DFT results

Crystal	Symmetry	Functional	Vibrational free energy at 50 K [meV atom⁻¹]	Vibrational free energy at 100 K [meV atom⁻¹]	Vibrational free energy at 200 K [meV atom⁻¹]	Vibrational free energy at 298 K [meV atom⁻¹]	Vibrational free energy at 600 K [meV atom⁻¹]	Vibrational free energy at 1000 K [meV atom⁻¹]
Ba$_{7}$Sc(BO$_{3}$)$_{6}$	#148	r2SCAN	79	76	63	43	-52	-230
copper germanate (CuGeO$_{3}$)	#12	r2SCAN+rVV10	73	71	63	47	-35	-199
beryllium selenide (BeSe)	#136	r2SCAN	58	56	45	26	-71	-255
AgIn3P2Te2	P-4m2	r2SCAN+rVV10	27	20	-5	-41	-195	-458
SrGa$_{4}$O$_{7}$	#15	r2SCAN	68	66	55	38	-52	-227
CuNiAuO$_{4}$	#74	r2SCAN+U	57	56	46	27	-66	-247
FeB-type YNi	Pnma	r2SCAN	23	18	-5	-40	-191	-451
AuCu3-type YPd$_{3}$	-	r2SCAN	23	18	-5	-40	-191	-451
AgIn5O8	F-43m	r2SCAN	55	53	41	20	-80	-270
Ba$_{2}$SrSeO$_{6}$	#225	r2SCAN	58	55	42	21	-81	-272
LaOTeSe2	P4/nmm	r2SCAN	30	25	2	-31	-174	-424
Nb$_{2}$NiSe$_{2}$S$_{4}$	#12	r2SCAN+rVV10	42	39	26	2	-111	-320
Na$_{3}$AuO$_{2}$	#136	r2SCAN	44	41	24	-1	-120	-335
calcium orthoplumbate (Ca$_{2}$PbO$_{4}$)	#55	r2SCAN	55	54	44	25	-69	-251
Ca$_{2}$ZnPN	#11	r2SCAN	45	43	30	7	-102	-305
gadolinium chromium borate (GdCr$_{3}$(BO$_{3}$)$_{4}$)	#155	r2SCAN+U	102	102	96	85	21	-113
As2Te2Se	R-3m	r2SCAN+rVV10	18	11	-18	-59	-228	-513
La$_{2}$OS$_{2}$	#36	r2SCAN	36	33	16	-11	-137	-362
ZnC$_{4}$O$_{4}$·2H$_{2}$O	#15	r2SCAN	162	161	153	140	74	-57
Sr4Cu2WMoO12	P4/m	r2SCAN	58	55	44	23	-76	-264
calcium-intercalated graphite (CaC$_{6}$)	-	r2SCAN	139	138	133	125	75	-35
full-Heusler Co$_{2}$CrGa	-	r2SCAN	39	37	24	1	-111	-319
NiPt2Se6	C2/m	r2SCAN+rVV10	31	28	9	-20	-153	-389
B1 quicklime	-	r2SCAN	55	54	46	30	-59	-235
BaSF	#12	r2SCAN	32	28	8	-22	-158	-397
Na6Pb3P4S16	R3m	r2SCAN	39	34	15	-15	-146	-379
MnZrSe3	C2/m	r2SCAN	23	18	-7	-43	-197	-461
copper aluminate (CuAl$_{2}$O$_{4}$)	#8	r2SCAN	80	79	74	62	-6	-151